Simulation summary

PbTe (space group P6₃/mmc) by DFT (PBE) => conventional cell volume (4 atoms) 174.3 Å³, volume per atom 43.57 Å³
SiS₂ (space group P3₂21) by DFT (LDA) => unit-cell volume 182.2 Å³, number of formula units Z 3, volume per atom 20.24 Å³
SnReSe4 (space group P2/m) by rev-vdW-DF2 => cell volume (6 atoms) 139.4 Å³, volume per atom 23.23 Å³
MnNi₂Al (space group Fm3̄m) by DFT (LDA) => unit cell volume 179.7 Å³, number of formula units Z 4
Ni₅GeAs₂ (space group Immm) by DFT (r2SCAN) => volume of the unit cell 201.9 Å³, number of atoms in the cell 16, volume per atom 12.62 Å³
LiAgPb2Cl6 (space group R3) by DFT (PBEsol) => unit cell volume (hexagonal axes, 30 atoms) 767.6 Å³
Sn₃Si₅ (space group P4̄3m) by PET-OMAD-S (machine-learned potential) => unit cell volume 199.9 Å³, number of formula units Z 1, volume per atom 24.98 Å³
CdSb₂Br₂ (space group R3̄m) by r2SCAN+rVV10 => unit-cell volume (hexagonal axes, Z = 3) 484.2 Å³